Computed values

Formula  Space group  System  Theory  Result
Al2NbO8V  Pmma  +2.4% biaxial strain in the (001) plane  HSE06  lattice constant a 5.944 Å; lattice constant b 5.930 Å; lattice constant c 7.855 Å; density 3.908 g/cm³; mean distance to the nearest neighbour 1.749 Å; shortest distance from O to its first shell of neighbours 1.707 Å
In4P6N12S  Cm  -  r2SCAN shifted to the HSE06 gap  calculated onset above band gap 0.25 eV; onset of direct absorption at 10 per μm 3.13 eV; direct absorption at 589 nm 5.1 per μm; efficiency of an ideal solar cell 0.5 μm thick by direct absorption 16.9 %
Zr3O  R-3c  (11-23) surface, ending in half a plane of O over 3 Zr  r2SCAN  tensile surface stress averaged over directions 1.8 N/m
MnRh2Zr  Fm-3m  -  r2SCAN  magnetic moment 1.22 μB/atom